crystal & space group & case & functional & remark & computed band-gap energy [eV] \\
\hline
C$_{12}$H$_{12}$FeO$_{6}$ & P2$_{1}$/c, no. 14 & - & r²SCAN+rVV10 & - & 0.23 \\
calcium zinc phosphide (CaZnP) & C2/m, no. 12 & - & PBEsol+D3(BJ) & - & 0.65 \\
C$_{18}$H$_{15}$Br$_{2}$NO$_{2}$ & Pc, no. 7 & - & HSE06 & - & 3.05 \\
Sc3RhGa3Si2 & P-62m & - & r²SCAN & - & 0.00 \\
barium boride (Ba$_{3}$B$_{14}$) & P4/mmm, no. 123 & - & r²SCAN+rVV10 & - & 0.00 \\
lanthanum yttrium oxide (La$_{3}$YO$_{6}$) & R$\bar{3}$, no. 148 & - & HSE06 & - & 5.38 \\
Ba2HoO3Cl & P4/nmm & - & r²SCAN & 4f levels left out & 3.85 \\
SrCeGe2O7 & C2 & - & r²SCAN & - & 2.45 \\
KTi2Cl7 & P21/m & - & HSE06 & - & 2.75 \\
yttrium nickel palladium arsenide (Y$_{2}$NiPdAs$_{2}$) & Pmc2$_{1}$, no. 26 & +0.8% uniaxial deformation along [010] & PBEsol & - & 0.00 \\
La-Hf-Pd compound LaHfPd$_{6}$ & P4/mmm, no. 123 & - & r²SCAN & - & 0.00 \\
copper iridium oxide (CuIrO$_{2}$) & P6$_{3}$/mmc, no. 194 & - & r²SCAN+U & - & 1.33 \\
lanthanum palladium antimonide (LaPdSb$_{2}$) & P4/nmm, no. 129 & (100) face, thickness t = 4.5 Å & optB88-vdW & - & 0.00 \\
Ni-Pd-Pt compound Ni$_{4}$PdPt$_{5}$ & Pmmm, no. 47 & - & HSE06 & - & 0.00 \\
glaserite-type Cs$_{3}$NaMo$_{2}$O$_{8}$ & - & - & GW (G₀W₀@r²SCAN) & - & 7.54 \\
K$_{3}$BiAs$_{6}$Se$_{12}$ & P$\bar{3}$, no. 147 & - & MS1 & - & 1.83 \\